DFT results

A Cl dopant on an O site (Cl_O) in amorphous niobium-oxygen (28.6 at.% Nb and 71.4 at.% O) (mean across sites) was studied in HSE06 (remark: this method failed its lab check; a learned potential made the glass), where its (0/+) defect level above the top of the valence band equals 3.73 eV, its (0/+) defect level below the bottom of the conduction band equals 0.58 eV, its (−/0) defect level above the top of the valence band equals 3.80 eV, its (−/0) defect level below the bottom of the conduction band equals 0.52 eV, its (−/+) defect level above the top of the valence band equals 3.76 eV and its (−/+) defect level below the bottom of the conduction band equals 0.55 eV.

hexagonal Co(10-10) deposited on ThNi2(10-11), fit 3 was studied in r2SCAN+rVV10, where its work of separation (WoS) equals 3.35 J/m^2, its shortest distance across the interface equals 2.35 Å and its ΔΦ (Co relative to ThNi2) equals 1.47 eV.